[GGA-PBEsol] Bi₃AlO [Pm-3m, No. 221]: DOS within ~0.2 eV of EF = 0.616 states/eV per atom, C11 = 108.6 GPa, C12 = 49.65 GPa, C44 = -5.59 GPa
[HSE06] Sc in place of Ni at the interface of NiSi(101) on Si(111), 1.95×10¹⁴ per cm² (remark: another sort of site lies lower; a lone dopant may differ; an idealized interface; the same calculation in r2SCAN failed its lab check): energy of an interstitial at the interface relative to the main interface site = -0.31 eV, E(Ni site, 2nd NiSi atomic layer) − E(main interface site) = 0.00 eV, ΔE (substituting for Ni in bulk NiSi, relative to the main interface site) = 2.03 eV
[HSE06] Ca4BiSbO [I4/mmm], random alloy: calculated band gap = 1.5 eV
[r²SCAN] HfTa₃Sn₄ [Fmmm, No. 69]: density = 11.92 g/cm3, cohesion energy = 5.58 eV per atom, DOS at EF = 0.276 per eV per atom
[r²SCAN] Sr2PdO3 [Immm], (110) surface, ending in O over Sr2PdO2 and, on the other side, ending in Sr2PdO2 over O: mean surface energy γ = 1.11 J m-2, average isotropic surface stress (positive = tensile) = 0.7 N/m
[r²SCAN] ordered SrGa₀.₅Al₀.₅ [P2₁/m, No. 11]: bare Drude plasma energy = 2.91 eV, lowest principal unscreened plasma frequency = 2.30 eV, lowest-energy plasmon = 10.30 eV, Q_LSP (−ε′/ε″) at 633 nm = 0.04, absorptance averaged over the solar spectrum in the opaque limit = 52 %, visible transmittance T_vis at a film thickness of 10 nm = 39 %
[r²SCAN] Ca₂Au₅Ga₂ [P4/mmm, No. 123]: DOS at EF = 0.32 per eV per atom
[r²SCAN] Th₂AlH₄ [I4/mcm, No. 140]: free-carrier plasma frequency = 3.36 eV, RMS Fermi velocity = 5.46 ×10⁵ m/s, product of electrical resistivity ρ and carrier mean free path λ = 25.1 ×10⁻¹⁶ Ω m², smallest intraband plasma frequency = 2.98 eV, highest plasma frequency ωp in any direction = 4.01 eV, ρλ product along the best axis = 18.5 ×10⁻¹⁶ Ω m²
[r2SCAN with spin–orbit coupling] Ge3Te2Se [C2/m] (remark: The undoped crystal's own electrons and holes change the coefficient by 10 μV/K or more up to 10¹⁸ per cm³ at 300 K, up to 10¹⁹ at 600 K and up to 10²⁰ at 900 K, and the second set's often at heavier doping and lower temperature too. Those values hang on the gap, and on giving electrons and holes the same relaxation time. r2SCAN usually makes a gap too narrow. HSE06 gives these bands a gap of 0.31 eV): undoped Seebeck coefficient at 300 K = 116 uV/K, undoped Seebeck coefficient at 600 K = 70 uV/K, undoped Seebeck coefficient at 900 K = 54 uV/K
[GGA-PBEsol] SnGe₅SeTe₅ [Pm, No. 6]: calculated band gap = 0.3 eV
[PET-MAD-S 1.6 (machine-learned potential)] TaNbAg [P4/nmm, No. 129]: C44 = 49.73 GPa, Poisson's ratio (Voigt–Reuss–Hill average) = 0.376, longitudinal acoustic velocity (polycrystalline average) = 3.904 km s⁻¹, transverse elastic wave velocity in the polycrystal = 1.739 km s⁻¹, Debye temperature derived from elastic moduli = 224.0 K
[r²SCAN] Ba₂In₆Ge₃ [P-62m, No. 189]: free-carrier plasma frequency = 3.41 eV, RMS Fermi velocity = 5.15 ×10⁵ m/s, product of electrical resistivity ρ and carrier mean free path λ = 24.7 ×10⁻¹⁶ Ω m², smallest intraband plasma frequency = 3.40 eV, highest plasma frequency ωp in any direction = 3.45 eV, ρλ product along the best axis = 23.4 ×10⁻¹⁶ Ω m²
[r²SCAN] TaFeSi [Pnma, No. 62]: atomic volume = 14 Å³ per atom
[r2SCAN+U] NiAsO₃ [P-31m, No. 162]: density = 4.80 g/cm3, energy above the lowest-energy combination of other phases = 89 meV/atom
[r²SCAN] MnPd₄Ag [Pmmm, No. 47]: Mn 3d electron count per atom (filled states) = 5.4, centroid of the occupied Mn 3d PDOS (EF = 0) = -3.19 eV, Pd 4d electron count per atom (filled states) = 9.4, centroid of the occupied Pd 4d PDOS (EF = 0) = -2.36 eV, Ag 4d electron count per atom (filled states) = 9.8, centroid of the occupied Ag 4d PDOS (EF = 0) = -4.31 eV
[PBEsol with spin–orbit coupling] famatinite Cu3SbS4 [I-42m]: electron–phonon coupling constant λ = 0.25, share of the total EPC constant due to the three lowest-frequency phonon branches = 18 %, Tc = 0.00 K, anisotropic Tc = 0.00 K, renormalized Sommerfeld coefficient γ0(1 + λep) = 5.8 mJ/(K² mol of formula units), Fermi-level density of states g(EF) summed over spin = 0.24 per eV per atom